LDA gives AgCs2GaF6 (space group P-3m1) a unit-cell volume (Z = 1) of 186.5 Å³. optB86b-vdW gives Mn3Pd (space group Pm-3m) a volume of the conventional unit cell of 46.51 Å³, a number of atoms in the cell of 4 and a volume per atom of 11.63 Å³. HSE06 gives alpha-YC2 a cell volume V of 82.91 Å³ and a number of formula units Z of 2. r²SCAN+D4 predicts that C3H2N2Cl12 (space group C2) has a unit cell volume of 846.3 Å³, a number of formula units Z of 2 and a volume per atom of 22.27 Å³. PBE+D3(BJ) gives Sb2As2Se3Te3 (space group Pm) a conventional cell volume of 551.9 Å³, a number of formula units Z of 2 and a volume per atom of 27.60 Å³. r2SCAN gives TiMoAs2 (space group Pmc21) a volume of the conventional unit cell (Z = 2) of 133.7 Å³. PBEsol gives Al6P2As3Sb (space group Pmm2) a conventional cell volume (12 atoms) of 276.0 Å³. SevenNet-l3i5 (machine-learned potential) predicts that SiO2 (space group P6222) has a volume of the unit cell of 126.2 Å³, a number of atoms in the cell of 9 and a volume per atom of 14.02 Å³. PET-OMat-S+D3(BJ) (machine-learned potential) gives AlInGaAs3 (space group P1) a conventional cell volume of 295.0 Å³, a number of formula units Z of 2 and a volume per atom of 24.59 Å³. rigid-ion Morse (force field) gives BaSr2Zr3O9 (space group P4/mmm) a cell volume V (Z = 1) of 217.7 Å³ and a volume per atom of 14.51 Å³. r²SCAN+D4 gives BiSbO3 (space group P4/nmm) a unit cell volume (Z = 2) of 157.7 Å³. GFN1-xTB (tight binding) gives Zr2WMoS8 (space group Pm) (remark: doubtful: it relaxed to a cell whose proportions differ from the given one's by over 8%) a unit-cell volume of 229.5 Å³, a number of formula units Z of 1 and a volume per atom of 19.12 Å³. r²SCAN+rVV10 predicts that GeSe (space group I4/mmm) has a volume of the unit cell of 87.45 Å³ and a number of atoms in the cell of 4. EAM (force field) gives CoAg2Cu (space group P4mm) a unit cell volume (4 atoms) of 58.18 Å³. r2SCAN predicts that ScHfPd6 (space group P4/mmm) has a unit-cell volume (8 atoms) of 126.0 Å³. PET-OMAD-S (machine-learned potential) predicts that Hf2GaC (space group R3m) has a volume of the conventional unit cell (hexagonal axes) of 191.7 Å³ and a number of atoms in the cell of 12. r2SCAN gives Pt5Al2Ge (space group Pbam) a unit cell volume (16 atoms) of 237.6 Å³ and a volume per atom of 14.85 Å³. r2SCAN gives Sn7WO16 (space group R-3) a volume of the conventional unit cell (hexagonal axes, Z = 3) of 797.8 Å³. HSE06 predicts that CaMg3Si4O12 (space group C2) has a cell volume (Z = 2) of 437.2 Å³ and a volume per atom of 10.93 Å³. r2SCAN predicts that ScMgCuP2 (space group P3m1) has a volume of the unit cell of 87.95 Å³ and a number of formula units Z of 1. r2SCAN predicts that SnSb2O6 (space group P-31m) has a cell volume V of 128.8 Å³ and a number of atoms in the cell of 9. OFR2 predicts that NbIrCuAl (space group P42/mmc) has a unit cell volume (8 atoms) of 116.2 Å³. vdW-DF3-opt2 predicts that CaZrGa (space group P4/nmm) has a conventional cell volume (Z = 2) of 149.2 Å³. PBEsol predicts that CuAu5 (space group C2/m) has a cell volume V of 193.7 Å³ and a number of formula units Z of 2. PBEsol gives Cs2InBiI6 (space group R3) a volume of the unit cell (hexagonal axes, Z = 3) of 1410 Å³. MACE-MPA-0+D3(BJ) (machine-learned potential) predicts that Ca3ZnTa4N4O8 (space group P-42m) has a unit cell volume of 243.6 Å³, a number of formula units Z of 1 and a volume per atom of 12.18 Å³. r²SCAN+rVV10 gives Zr2FeP2 (space group P63mc) a cell volume of 159.9 Å³ and a number of atoms in the cell of 10. r2SCAN gives Zr3GeN (space group Cmcm) a unit cell volume of 337.7 Å³ and a number of formula units Z of 4. MS1 predicts that Sn3Te2Se (space group P-3m1) has a cell volume V (6 atoms) of 179.7 Å³. r²SCAN+rVV10 gives KAgTe (space group Pnma) a cell volume V (Z = 4) of 340.3 Å³. rVV10 gives BiGaTe3 (space group Cmc21) a cell volume V (20 atoms) of 719.9 Å³. r2SCAN gives PbF4 (space group I4/mmm) a unit cell volume (10 atoms) of 147.1 Å³.